HSE06 gives C2H6KO6P in P21/c a calculated band gap of 7.00 eV.